According to r2SCAN, Ni6Al3Si (P21/m) has a states at the Fermi level of 0.51 per eV per atom.
At the r2SCAN level, MgIr4B3 (Pmmm) shows a states at the Fermi level of 0.26 per eV per atom.
According to r2SCAN, LiRhIn2 (Fm-3m) has a states at the Fermi level of 0.35 per eV per atom.
At the r2SCAN level, Sr3Al2HfO9 (P-3m1) shows a states at the Fermi level of 0.33 per eV per atom.
According to r2SCAN, CrSnSe3 (R-3) has a states at the Fermi level of 0.39 per eV per atom.
At the r2SCAN+U level, Ba3Mn2MoO9 (P-3m1) shows a states at the Fermi level of 0.030 per eV per atom.
At the r2SCAN level, LaRh2Zn4 (P4_2/mnm) shows a states at the Fermi level of 0.35 per eV per atom.
According to r2SCAN, SrNiGa (P4/nmm) has a states at the Fermi level of 0.72 per eV per atom.
At the r2SCAN level, MnPt7Sb2 (I4/mmm) shows a states at the Fermi level of 0.44 per eV per atom.
At the r2SCAN level, BaMg7Ag5 (Imm2) shows a states at the Fermi level of 0.45 per eV per atom.
At the r2SCAN+rVV10 level, La6AsP3S2 (C2/m) shows a states at the Fermi level of 0.31 per eV per atom.
At the r2SCAN level, Mn8Si (Fmm2) shows a states at the Fermi level of 0.65 per eV per atom.